Computed values

| compound | space group | method | colour parameter L* | CIE a* | CIE b* | C*ab |
|---|---|---|---|---|---|---|
| Ag3IrMg4 | #123 | r²SCAN | 86 | 2 | 0.00 | 2 |
| Al5CrSc | #123 | r²SCAN | 82 | 3 | 7 | 8 |
| Tl2Rh3S2 | #166 | r²SCAN | 74 | -1 | 11 | 12 |
| Ni7Fe2 | #189 | r²SCAN | 85 | 0.00 | 1 | 1 |
| ZnAu5La6 | #71 | r²SCAN | 84 | -9 | 12 | 15 |
| Mg2Sb | #129 | r²SCAN | 72 | 6 | -4 | 8 |
| Ga2Cu5Y | #71 | r²SCAN | 85 | 3 | 18 | 19 |
| CuPd2Mg3 | #123 | r²SCAN | 86 | 5 | 6 | 8 |
| BiMgY2 | #123 | r2SCAN+rVV10 | 77 | -1 | -2 | 2 |
| Ga3PtCa3Si2 | #189 | r²SCAN | 79 | -3 | 0.00 | 3 |
| B2 USb | - | r2SCAN+rVV10 | 76 | -3 | 6 | 7 |
| Ti3GeCN | #164 | r²SCAN | 78 | 2 | 5 | 5 |